Simulation summary

Q: What does PBEsol give for Au2CaGe2 [I4/mmm]?
A: The conventional cell volume (Z = 2) is 200.9 Å³ and the volume per atom is 20.09 Å³.

Task: estimate the PET-OMat-S (machine-learned potential) result for Rh5Al [P4/mmm].
Answer: unit cell volume 83.65 Å³, number of formula units Z 1 and volume per atom 13.94 Å³

Q: What does r2SCAN give for orthorhombic cesium lead tribromide?
A: The unit-cell volume (Z = 4) is 765.6 Å³.

Task: estimate the r2SCAN result for ZnMgO2 [P-4m2].
Answer: unit cell volume 47.27 Å³, number of formula units Z 1 and volume per atom 11.82 Å³

Task: estimate the r2SCAN result for TaIn5Sc3O14 [P321].
Answer: unit cell volume 301.1 Å³ and number of formula units Z 1

Q: What does r²SCAN+rVV10 give for YSCl [Pmmn]?
A: The cell volume V is 158.9 Å³ and the number of atoms in the cell is 6.

Q: What does r2SCAN give for CdMgCa2O4 [Cmmm]?
A: The unit cell volume is 199.8 Å³ and the number of atoms in the cell is 16.

Q: What does vdW-DF2 give for Ta2Mo2S3Te5 [P3m1]?
A: The cell volume is 319.0 Å³ and the number of atoms in the cell is 12.

Task: estimate the vdW-DF2 result for Bi2Sr2O5 [Pnma].
Answer: volume of the conventional unit cell 740.5 Å³ and number of atoms in the cell 36

Q: What does LDA give for W2IrCu [I4/mmm]?
A: The conventional cell volume is 112.3 Å³ and the number of formula units Z is 2.

Task: estimate the r²SCAN+U+rVV10 result for MnSbF8 [P-1].
Answer: volume of the conventional unit cell (20 atoms) 282.4 Å³

Task: estimate the Stillinger-Weber (force field) result for HgZnTe2 [P-4m2].
Answer: unit-cell volume 123.7 Å³, number of formula units Z 1 and volume per atom 30.92 Å³